Simulation summary

Task: estimate the r2SCAN+U result for CsO16P5V2 (Pc, monoclinic).
Answer: average QTAIM atomic volume of Cs 37.7 Å3, average QTAIM atomic volume of V 8.0 Å3, average QTAIM atomic volume of P 2.8 Å3 and average QTAIM atomic volume of O 16.1 Å3

Task: estimate the r2SCAN+U+rVV10 result for Cl6Ga2I2Mn (C2/m, monoclinic).
Answer: average QTAIM atomic volume of Mn 11.6 Å3, average QTAIM atomic volume of Ga 12.3 Å3, average QTAIM atomic volume of I 50.5 Å3 and average QTAIM atomic volume of Cl 31.5 Å3

Q: What does r2SCAN+rVV10 give for antiperovskite InLa3O?
A: The average QTAIM atomic volume of La is 25.5 Å3, the average QTAIM atomic volume of In is 40.8 Å3 and the average QTAIM atomic volume of O is 12.3 Å3.

Task: estimate the r2SCAN+rVV10 result for UCl3·6H2O (P2/c, monoclinic).
Answer: average QTAIM atomic volume of U 19.3 Å3, average QTAIM atomic volume of O 17.8 Å3, average QTAIM atomic volume of H 2.1 Å3 and average QTAIM atomic volume of Cl 33.0 Å3

Q: What does r²SCAN give for NaTlW2O8 (P2/c)?
A: The average QTAIM atomic volume of Na is 8.2 Å3, the average QTAIM atomic volume of Tl is 15.1 Å3, the average QTAIM atomic volume of W is 9.1 Å3 and the average QTAIM atomic volume of O is 13.9 Å3.

Task: estimate the r²SCAN result for CPbTm3 (Pm-3m, cubic).
Answer: average QTAIM atomic volume of Tm 17.0 Å3, average QTAIM atomic volume of Pb 42.2 Å3 and average QTAIM atomic volume of C 17.6 Å3

Task: estimate the r2SCAN+rVV10 result for C35H30BrFN4O4 (P1, triclinic).
Answer: average QTAIM atomic volume of C 9.8 Å3, average QTAIM atomic volume of H 6.6 Å3, average QTAIM atomic volume of O 17.3 Å3, average QTAIM atomic volume of N 12.4 Å3, average QTAIM atomic volume of Br 35.6 Å3 and average QTAIM atomic volume of F 14.5 Å3

Task: estimate the r2SCAN+rVV10 result for Cl2PdSe8 (Pbca, orthorhombic).
Answer: average QTAIM atomic volume of Pd 19.2 Å3, average QTAIM atomic volume of Se 27.6 Å3 and average QTAIM atomic volume of Cl 28.2 Å3

Task: estimate the r2SCAN+rVV10 result for C12H22O4Pb (P-1, triclinic).
Answer: average QTAIM atomic volume of Pb 23.0 Å3, average QTAIM atomic volume of H 6.7 Å3, average QTAIM atomic volume of C 8.0 Å3 and average QTAIM atomic volume of O 15.8 Å3

Task: estimate the r²SCAN result for P2SrZn2 (P-3m1, trigonal).
Answer: average QTAIM atomic volume of Sr 18.4 Å3, average QTAIM atomic volume of Zn 14.4 Å3 and average QTAIM atomic volume of P 27.6 Å3

Q: What does r2SCAN+rVV10 give for ordered Rb0.5K0.5Br (R-3m, rhombohedral)?
A: The average QTAIM atomic volume of Rb is 29.3 Å3, the average QTAIM atomic volume of K is 22.3 Å3 and the average QTAIM atomic volume of Br is 48.5 Å3.

Task: estimate the r²SCAN result for Ca2CuSi (Amm2, orthorhombic).
Answer: average QTAIM atomic volume of Ca 16.1 Å3, average QTAIM atomic volume of Cu 29.5 Å3 and average QTAIM atomic volume of Si 34.8 Å3

Task: estimate the r²SCAN result for CCsN5 (P21/c, monoclinic).
Answer: average QTAIM atomic volume of Cs 37.6 Å3, average QTAIM atomic volume of C 5.6 Å3 and average QTAIM atomic volume of N 14.2 Å3

Task: estimate the r2SCAN+rVV10 result for La6PtSe5 (C2/m, monoclinic).
Answer: average QTAIM atomic volume of La 23.1 Å3, average QTAIM atomic volume of Pt 36.4 Å3 and average QTAIM atomic volume of Se 32.7 Å3

Q: What does r²SCAN give for CuIr3La6 (P21/m, monoclinic)?
A: The average QTAIM atomic volume of La is 26.6 Å3, the average QTAIM atomic volume of Ir is 35.3 Å3 and the average QTAIM atomic volume of Cu is 31.8 Å3.

Q: What does r²SCAN give for FeLa2PtSi4 (Amm2, orthorhombic)?
A: The average QTAIM atomic volume of La is 21.2 Å3, the average QTAIM atomic volume of Fe is 13.7 Å3, the average QTAIM atomic volume of Pt is 22.9 Å3 and the average QTAIM atomic volume of Si is 18.4 Å3.

Q: What does r²SCAN give for HgIMnO6 (C2, monoclinic)?
A: The average QTAIM atomic volume of Hg is 18.3 Å3, the average QTAIM atomic volume of Mn is 7.9 Å3, the average QTAIM atomic volume of I is 8.7 Å3 and the average QTAIM atomic volume of O is 13.3 Å3.

Q: What does r2SCAN+rVV10 give for As4Ba4Ge (P-43n, cubic)?
A: The average QTAIM atomic volume of Ba is 29.8 Å3, the average QTAIM atomic volume of Ge is 17.3 Å3 and the average QTAIM atomic volume of As is 41.1 Å3.

Q: What does r2SCAN+U give for Cu3Fe4MgO12 (Im-3, cubic)?
A: The average QTAIM atomic volume of Cu is 8.9 Å3, the average QTAIM atomic volume of Mg is 5.8 Å3, the average QTAIM atomic volume of Fe is 7.1 Å3 and the average QTAIM atomic volume of O is 11.2 Å3.

Task: estimate the r²SCAN result for Hf3N2 (R3m, rhombohedral).
Answer: average QTAIM atomic volume of Hf 15.0 Å3 and average QTAIM atomic volume of N 11.8 Å3

Q: What does r2SCAN+rVV10 give for Ba2SnTe4 (P21/m, monoclinic)?
A: The average QTAIM atomic volume of Ba is 29.7 Å3, the average QTAIM atomic volume of Sn is 24.0 Å3 and the average QTAIM atomic volume of Te is 48.3 Å3.

Q: What does r2SCAN+U give for CsF6FeV (Imma, orthorhombic)?
A: The average QTAIM atomic volume of Cs is 38.4 Å3, the average QTAIM atomic volume of Fe is 9.6 Å3, the average QTAIM atomic volume of V is 7.7 Å3 and the average QTAIM atomic volume of F is 14.9 Å3.

Task: estimate the r²SCAN result for L21 AlAu2Sc.
Answer: average QTAIM atomic volume of Sc 10.2 Å3, average QTAIM atomic volume of Au 25.0 Å3 and average QTAIM atomic volume of Al 9.9 Å3

Task: estimate the r²SCAN result for Ca4H5Si3B5O20 (P1).
Answer: average QTAIM atomic volume of Ca 11.7 Å3, average QTAIM atomic volume of H 1.9 Å3, average QTAIM atomic volume of Si 2.7 Å3, average QTAIM atomic volume of B 1.2 Å3 and average QTAIM atomic volume of O 13.8 Å3

Task: estimate the r²SCAN result for NbTa6W5 (Immm, orthorhombic).
Answer: average QTAIM atomic volume of Ta 15.2 Å3, average QTAIM atomic volume of Nb 15.7 Å3 and average QTAIM atomic volume of W 19.3 Å3

Q: What does r²SCAN give for BrLuMoO4 (P-1, triclinic)?
A: The average QTAIM atomic volume of Lu is 12.4 Å3, the average QTAIM atomic volume of Mo is 10.6 Å3, the average QTAIM atomic volume of O is 15.6 Å3 and the average QTAIM atomic volume of Br is 34.6 Å3.

Q: What does r²SCAN give for F5KSi (Imm2, orthorhombic)?
A: The average QTAIM atomic volume of K is 20.4 Å3, the average QTAIM atomic volume of Si is 2.5 Å3 and the average QTAIM atomic volume of F is 16.5 Å3.

Q: What does r²SCAN give for SrRhAgGe (P4/nmm)?
A: The average QTAIM atomic volume of Sr is 20.0 Å3, the average QTAIM atomic volume of Rh is 19.1 Å3, the average QTAIM atomic volume of Ag is 28.9 Å3 and the average QTAIM atomic volume of Ge is 23.4 Å3.

Task: estimate the r2SCAN+rVV10 result for C7H6F2 (P21/c).
Answer: average QTAIM atomic volume of C 10.3 Å3, average QTAIM atomic volume of H 6.2 Å3 and average QTAIM atomic volume of F 15.7 Å3

Q: What does r²SCAN give for Rh3Sb2As2 (P21/c)?
A: The average QTAIM atomic volume of Rh is 17.3 Å3, the average QTAIM atomic volume of Sb is 22.1 Å3 and the average QTAIM atomic volume of As is 19.2 Å3.

Task: estimate the r²SCAN result for Al3La2Mn (R-3m, rhombohedral).
Answer: average QTAIM atomic volume of La 23.7 Å3, average QTAIM atomic volume of Mn 20.2 Å3 and average QTAIM atomic volume of Al 22.2 Å3

Task: estimate the r2SCAN+U+rVV10 result for AgCrF6 (P-1, triclinic).
Answer: average QTAIM atomic volume of Ag 14.8 Å3, average QTAIM atomic volume of Cr 6.3 Å3 and average QTAIM atomic volume of F 13.0 Å3